Q: What does DD-RSH-CAM give for C at an interstitial site in anatase (titanium dioxide) (remark: further charges may be stable)?
A: The no-phonon line energy for hole trapping by the defect in charge state +3 is 3.59 eV, the Franck–Condon shift for hole capture at charge +3 is 1.19 eV, the average phonon energy for hole capture in charge state +3 is 86 meV, the lower bound on the HR factor for hole capture at charge +3 is 13.8 and the photoluminescence linewidth at room temperature for recombination of a valence-band hole with the defect in charge state +3 is 0.78 eV.

Task: estimate the r2SCAN+rVV10 with HSE06 band edges result for a S-site vacancy in 2H-tin disulfide (remark: further charges may be stable).
Answer: no-phonon line energy for hole trapping by the defect in charge state +1 1.25 eV, Franck–Condon shift for hole capture at charge +1 0.58 eV, average phonon energy for hole capture in charge state +1 23 meV, lower bound on the HR factor for hole capture at charge +1 25.8, classical activation energy for non-radiative capture of a hole by the defect with charge +1 0.19 eV and PL peak position for radiative hole capture by the +1 charge state 0.67 eV

Task: estimate the r2SCAN with HSE06 band edges result for interstitial Ru in ZrO2 [P42/nmc] (remark: further charges may be stable).
Answer: 0–0 transition energy for electron capture starting from charge state +3 3.44 eV, reorganisation energy λ for electron capture by a centre of charge +3 0.91 eV, average phonon energy for electron capture in charge state +3 67 meV, lower bound on the electron–phonon coupling strength (Huang–Rhys S) for electron capture at defect charge +3 13.6, classical barrier for electron capture by multiphonon emission at a center of charge +3 1.76 eV and PL peak position for radiative electron capture by the +3 charge state 2.53 eV

Task: estimate the HSE06 result for Fe on Zn's site in Zn8Se7S [F-43m] (site 16e at 0.62 0.62 0.62).
Answer: 0–0 transition energy for electron capture starting from charge state +1 2.23 eV, reorganisation energy λ for electron capture by a centre of charge +1 0.28 eV, average phonon energy for electron capture in charge state +1 28 meV and PL peak position for radiative electron capture by the +1 charge state 1.95 eV

Task: estimate the r2SCAN with HSE06 band edges result for a Cd antisite on the S site in tetragonal CdBeS2 [I-42d].
Answer: no-phonon line energy for hole trapping by the defect in charge state +1 2.19 eV, Franck–Condon shift for hole capture at charge +1 0.56 eV, average phonon energy for hole capture in charge state +1 36 meV, classical activation energy for non-radiative capture of a hole by the defect with charge +1 1.19 eV, PL peak position for radiative hole capture by the +1 charge state 1.63 eV and photoluminescence linewidth at room temperature for recombination of a valence-band hole with the defect in charge state +1 0.43 eV

Task: estimate the r2SCAN with HSE06 band edges result for S-site As in tetragonal YPS4 (yttrium thiophosphate) [I4_1/acd] (Wyckoff position 32g (0.09, 0.11, 0.0)) (remark: further charges may be stable).
Answer: 0–0 transition energy for electron capture starting from charge state 0 1.72 eV, reorganisation energy λ for electron capture by a centre of charge 0 1.01 eV, average phonon energy for electron capture in charge state 0 26 meV, lower bound on the electron–phonon coupling strength (Huang–Rhys S) for electron capture at defect charge 0 38.3, classical barrier for electron capture by multiphonon emission at a center of charge 0 0.12 eV and PL peak position for radiative electron capture by the 0 charge state 0.71 eV

Q: What does r2SCAN+rVV10 with HSE06 band edges give for V on Cd's site in Cd4TeSe2S [I-42m]?
A: The no-phonon line energy for hole trapping by the defect in charge state 0 is 1.25 eV, the Franck–Condon shift for hole capture at charge 0 is 0.35 eV, the average phonon energy for hole capture in charge state 0 is 22 meV, the lower bound on the HR factor for hole capture at charge 0 is 15.4, the classical activation energy for non-radiative capture of a hole by the defect with charge 0 is 0.59 eV and the PL peak position for radiative hole capture by the 0 charge state is 0.90 eV.

Task: estimate the r2SCAN with HSE06 band edges result for a N antisite on the In site in rhombohedral In2(CN2)3 [R-3c].
Answer: no-phonon line energy for hole trapping by the defect in charge state -1 1.88 eV, Franck–Condon shift for hole capture at charge -1 0.80 eV, average phonon energy for hole capture in charge state -1 104 meV, classical activation energy for non-radiative capture of a hole by the defect with charge -1 0.37 eV, PL peak position for radiative hole capture by the -1 charge state 1.08 eV and photoluminescence linewidth at room temperature for recombination of a valence-band hole with the defect in charge state -1 0.69 eV

Task: estimate the r2SCAN with HSE06 band edges result for N-site O in monoclinic Ba(N3)2 (barium azide) [P2_1/m] (2e site (0.78, 0.25, 0.58)) (remark: further charges may be stable).
Answer: no-phonon line energy for hole trapping by the defect in charge state -1 2.77 eV, average phonon energy for hole capture in charge state -1 56 meV and photoluminescence linewidth at room temperature for recombination of a valence-band hole with the defect in charge state -1 0.75 eV

Q: What does r2SCAN with HSE06 band edges give for a Ca antisite on the Ga site in orthorhombic CaGa2Se4 (calcium selenogallate) [Fddd] (Wyckoff position 32h (0.08, 0.3, 0.25)) (remark: further charges may be stable)?
A: The 0–0 transition energy for electron capture starting from charge state 0 is 2.31 eV, the reorganisation energy λ for electron capture by a centre of charge 0 is 0.54 eV, the average phonon energy for electron capture in charge state 0 is 25 meV, the lower bound on the electron–phonon coupling strength (Huang–Rhys S) for electron capture at defect charge 0 is 21.8, the classical barrier for electron capture by multiphonon emission at a center of charge 0 is 1.44 eV and the PL peak position for radiative electron capture by the 0 charge state is 1.77 eV.

Task: estimate the r2SCAN with HSE06 band edges result for Mg-site Li in L-Mg2NF (remark: further charges may be stable).
Answer: 0–0 transition energy for electron capture starting from charge state 0 2.44 eV, reorganisation energy λ for electron capture by a centre of charge 0 0.92 eV, average phonon energy for electron capture in charge state 0 62 meV, lower bound on the electron–phonon coupling strength (Huang–Rhys S) for electron capture at defect charge 0 14.9, classical barrier for electron capture by multiphonon emission at a center of charge 0 0.63 eV and PL peak position for radiative electron capture by the 0 charge state 1.52 eV

Task: estimate the r2SCAN+rVV10 with HSE06 band edges result for a Cs antisite on the Cd site in hexagonal CsCdBr3 (cesium cadmium bromide) [P6_3/mmc] (remark: further charges may be stable).
Answer: 0–0 transition energy for electron capture starting from charge state 0 2.79 eV, reorganisation energy λ for electron capture by a centre of charge 0 1.52 eV, average phonon energy for electron capture in charge state 0 17 meV, classical barrier for electron capture by multiphonon emission at a center of charge 0 0.27 eV, PL peak position for radiative electron capture by the 0 charge state 1.27 eV and full width at half maximum of the emission band at room temperature for electron capture at charge 0 0.67 eV

Task: estimate the r2SCAN with HSE06 band edges result for Al-site Ni in tetragonal BaSr2AlO4F [I4/mcm].
Answer: 0–0 transition energy for electron capture starting from charge state 0 3.42 eV, reorganisation energy λ for electron capture by a centre of charge 0 1.08 eV, average phonon energy for electron capture in charge state 0 66 meV, lower bound on the electron–phonon coupling strength (Huang–Rhys S) for electron capture at defect charge 0 16.4, classical barrier for electron capture by multiphonon emission at a center of charge 0 1.26 eV and PL peak position for radiative electron capture by the 0 charge state 2.34 eV

Task: estimate the r2SCAN with HSE06 band edges result for the Se self-interstitial in cubic zinc selenide.
Answer: 0–0 transition energy for electron capture starting from charge state +1 1.93 eV, reorganisation energy λ for electron capture by a centre of charge +1 0.24 eV, average phonon energy for electron capture in charge state +1 25 meV, lower bound on the electron–phonon coupling strength (Huang–Rhys S) for electron capture at defect charge +1 9.7, classical barrier for electron capture by multiphonon emission at a center of charge +1 2.96 eV and PL peak position for radiative electron capture by the +1 charge state 1.69 eV

Q: What does r2SCAN with HSE06 band edges give for Mo on V's site in BiZn2VO6 [P-1]?
A: The no-phonon line energy for hole trapping by the defect in charge state 0 is 3.12 eV, the Franck–Condon shift for hole capture at charge 0 is 0.84 eV, the average phonon energy for hole capture in charge state 0 is 78 meV, the lower bound on the HR factor for hole capture at charge 0 is 10.7, the classical activation energy for non-radiative capture of a hole by the defect with charge 0 is 1.55 eV and the PL peak position for radiative hole capture by the 0 charge state is 2.28 eV.

Q: What does r2SCAN with HSE06 band edges give for B-site Be in huntite-type neodymium gallium borate (9e site (0.44, 0, 0.5)) (remark: further charges may be stable)?
A: The 0–0 transition energy for electron capture starting from charge state 0 is 5.26 eV, the reorganisation energy λ for electron capture by a centre of charge 0 is 1.25 eV, the average phonon energy for electron capture in charge state 0 is 74 meV, the lower bound on the electron–phonon coupling strength (Huang–Rhys S) for electron capture at defect charge 0 is 17.0, the classical barrier for electron capture by multiphonon emission at a center of charge 0 is 3.20 eV and the PL peak position for radiative electron capture by the 0 charge state is 4.01 eV.

Task: estimate the r2SCAN with HSE06 band edges result for N-site B in orthorhombic Si2ON2 (disilicon dinitride oxide) [Cmc2_1] (remark: further charges may be stable).
Answer: 0–0 transition energy for electron capture starting from charge state 0 3.46 eV, reorganisation energy λ for electron capture by a centre of charge 0 0.84 eV, average phonon energy for electron capture in charge state 0 95 meV, lower bound on the electron–phonon coupling strength (Huang–Rhys S) for electron capture at defect charge 0 8.9, classical barrier for electron capture by multiphonon emission at a center of charge 0 2.05 eV and PL peak position for radiative electron capture by the 0 charge state 2.62 eV

Q: What does r2SCAN with HSE06 band edges give for a La-site vacancy in orthorhombic La(CN2)F [Cmcm] (remark: further charges may be stable)?
A: The 0–0 transition energy for electron capture starting from charge state -2 is 2.72 eV, the reorganisation energy λ for electron capture by a centre of charge -2 is 0.83 eV, the average phonon energy for electron capture in charge state -2 is 54 meV, the lower bound on the electron–phonon coupling strength (Huang–Rhys S) for electron capture at defect charge -2 is 15.4, the classical barrier for electron capture by multiphonon emission at a center of charge -2 is 1.07 eV and the PL peak position for radiative electron capture by the -2 charge state is 1.89 eV.

Q: What does HSE06 give for C-site Cr in 4H-silicon carbide [P6_3mc] (2a position with (x, y, z) = (0, 0, 0.19)) (remark: further charges may be stable)?
A: The no-phonon line energy for hole trapping by the defect in charge state 0 is 2.19 eV, the Franck–Condon shift for hole capture at charge 0 is 0.49 eV, the average phonon energy for hole capture in charge state 0 is 63 meV, the lower bound on the HR factor for hole capture at charge 0 is 7.8, the classical activation energy for non-radiative capture of a hole by the defect with charge 0 is 1.46 eV and the PL peak position for radiative hole capture by the 0 charge state is 1.70 eV.

Q: What does r2SCAN+rVV10 with HSE06 band edges give for Cl on O's site in MoO3-II [P21/m] (site 2e at 0.23 0.25 0.45) (remark: further charges may be stable)?
A: The no-phonon line energy for hole trapping by the defect in charge state 0 is 2.15 eV, the Franck–Condon shift for hole capture at charge 0 is 0.60 eV, the average phonon energy for hole capture in charge state 0 is 82 meV, the lower bound on the HR factor for hole capture at charge 0 is 7.3, the classical activation energy for non-radiative capture of a hole by the defect with charge 0 is 1.00 eV and the PL peak position for radiative hole capture by the 0 charge state is 1.55 eV.

Q: What does r2SCAN+rVV10 with HSE06 band edges give for Ge-site As in monoclinic Ge2SiS4 [P2_1/c] (4e site (0.03, 0.17, 0.28)) (remark: further charges may be stable)?
A: The no-phonon line energy for hole trapping by the defect in charge state -1 is 1.56 eV, the Franck–Condon shift for hole capture at charge -1 is 0.74 eV, the average phonon energy for hole capture in charge state -1 is 16 meV, the lower bound on the HR factor for hole capture at charge -1 is 47.6, the classical activation energy for non-radiative capture of a hole by the defect with charge -1 is 0.22 eV and the PL peak position for radiative hole capture by the -1 charge state is 0.81 eV.

Task: estimate the HSE06 result for Si on S's site in 2H-WS2 [P63/mmc].
Answer: no-phonon line energy for hole trapping by the defect in charge state -2 1.35 eV, Franck–Condon shift for hole capture at charge -2 0.16 eV, average phonon energy for hole capture in charge state -2 39 meV, lower bound on the HR factor for hole capture at charge -2 4.2, classical activation energy for non-radiative capture of a hole by the defect with charge -2 2.15 eV and PL peak position for radiative hole capture by the -2 charge state 1.19 eV

Q: What does r2SCAN+rVV10 with HSE06 band edges give for interstitial H in BiCuO2 [P21/m]?
A: The no-phonon line energy for hole trapping by the defect in charge state -1 is 1.34 eV, the Franck–Condon shift for hole capture at charge -1 is 0.48 eV, the average phonon energy for hole capture in charge state -1 is 65 meV, the lower bound on the HR factor for hole capture at charge -1 is 7.3, the classical activation energy for non-radiative capture of a hole by the defect with charge -1 is 0.39 eV and the PL peak position for radiative hole capture by the -1 charge state is 0.87 eV.

Q: What does r2SCAN+rVV10 with HSE06 band edges give for a Se antisite on the Zn site in rhombohedral ordered Cd0.8Zn0.2Se [R3m]?
A: The 0–0 transition energy for electron capture starting from charge state +1 is 1.28 eV, the reorganisation energy λ for electron capture by a centre of charge +1 is 0.53 eV, the average phonon energy for electron capture in charge state +1 is 18 meV, the lower bound on the electron–phonon coupling strength (Huang–Rhys S) for electron capture at defect charge +1 is 29.8, the classical barrier for electron capture by multiphonon emission at a center of charge +1 is 0.26 eV and the PL peak position for radiative electron capture by the +1 charge state is 0.75 eV.

Q: What does r2SCAN with HSE06 band edges give for a Ga antisite on the Cu site in hexagonal CuAuGa2O4 [P-6m2] (remark: further charges may be stable)?
A: The 0–0 transition energy for electron capture starting from charge state +1 is 0.77 eV, the reorganisation energy λ for electron capture by a centre of charge +1 is 0.23 eV, the average phonon energy for electron capture in charge state +1 is 61 meV, the lower bound on the electron–phonon coupling strength (Huang–Rhys S) for electron capture at defect charge +1 is 3.9, the classical barrier for electron capture by multiphonon emission at a center of charge +1 is 0.30 eV and the PL peak position for radiative electron capture by the +1 charge state is 0.54 eV.

Task: estimate the r2SCAN with HSE06 band edges result for O-site C in monoclinic Bi10Mo3O24 [C2] (Wyckoff site 4c, atomic coordinates 0.18, 0.14, 0.84) (remark: further charges may be stable).
Answer: 0–0 transition energy for electron capture starting from charge state +3 2.01 eV and reorganisation energy λ for electron capture by a centre of charge +3 1.85 eV

Task: estimate the HSE06 result for a Ga substitutional in cubic diamond (carbon).
Answer: 0–0 transition energy for electron capture starting from charge state 0 4.24 eV and average phonon energy for electron capture in charge state 0 137 meV

Task: estimate the r2SCAN with HSE06 band edges result for N-site C in rhombohedral MgB9N [R-3m].
Answer: no-phonon line energy for hole trapping by the defect in charge state -1 1.64 eV, Franck–Condon shift for hole capture at charge -1 0.40 eV, average phonon energy for hole capture in charge state -1 89 meV, lower bound on the HR factor for hole capture at charge -1 4.5, classical activation energy for non-radiative capture of a hole by the defect with charge -1 0.96 eV and PL peak position for radiative hole capture by the -1 charge state 1.24 eV

Q: What does r2SCAN with HSE06 band edges give for O-site F in orthorhombic MgPt3O6 [Cmmm] (4j, frac. coords. 0 0.15 0.5) (remark: further charges may be stable)?
A: The 0–0 transition energy for electron capture starting from charge state +1 is 0.73 eV, the reorganisation energy λ for electron capture by a centre of charge +1 is 0.24 eV, the average phonon energy for electron capture in charge state +1 is 38 meV, the lower bound on the electron–phonon coupling strength (Huang–Rhys S) for electron capture at defect charge +1 is 6.4, the classical barrier for electron capture by multiphonon emission at a center of charge +1 is 0.24 eV and the PL peak position for radiative electron capture by the +1 charge state is 0.48 eV.

Task: estimate the r2SCAN+rVV10 with HSE06 band edges result for a Se-site vacancy in monoclinic In2Te2Se [Cc].
Answer: no-phonon line energy for hole trapping by the defect in charge state -1 1.48 eV, Franck–Condon shift for hole capture at charge -1 0.34 eV, average phonon energy for hole capture in charge state -1 11 meV, lower bound on the HR factor for hole capture at charge -1 32.0, classical activation energy for non-radiative capture of a hole by the defect with charge -1 0.96 eV and PL peak position for radiative hole capture by the -1 charge state 1.14 eV

Q: What does r2SCAN+rVV10 with HSE06 band edges give for a S-site vacancy in tetragonal CsDyS4 [P4/nbm]?
A: The no-phonon line energy for hole trapping by the defect in charge state -1 is 1.54 eV, the Franck–Condon shift for hole capture at charge -1 is 1.00 eV, the average phonon energy for hole capture in charge state -1 is 31 meV, the lower bound on the HR factor for hole capture at charge -1 is 32.3 and the classical activation energy for non-radiative capture of a hole by the defect with charge -1 is 0.07 eV.

Q: What does r2SCAN with HSE06 band edges give for interstitial O in RbZn2(HPO4)(PO4) [P-1]?
A: The 0–0 transition energy for electron capture starting from charge state -1 is 1.86 eV, the reorganisation energy λ for electron capture by a centre of charge -1 is 1.72 eV, the average phonon energy for electron capture in charge state -1 is 81 meV and the classical barrier for electron capture by multiphonon emission at a center of charge -1 is 0.00 eV.